Calculated properties

Crystal	Space group	Case	Functional	Remark	Result
In2TeO6	P321	C on O's site, site 6g at 0.09 0.21 0.22	r2SCAN with HSE06 band edges	further charges may be stable	emission FWHM at 300 K for hole capture in charge state +3 0.64 eV
beryllium selenide	#164	lattice parameters set to BeS values	LMBJ	-	direction-averaged hole mass m_h (harmonic mean) 0.458 m_0
Se7Sr3Th	#44	-	r2SCAN+rVV10	-	computed band gap 0.83 eV
AlSb (001) covered by Lu3Si5	-	-	r2SCAN with HSE06 band edges	this method failed a lab check: a barrier's change between two contacts on one III–V crystal; this method failed a lab check: a barrier's change between two nitrides or other such compounds on Si or Ge	n-SBH 0.69 eV; p-SBH 0.88 eV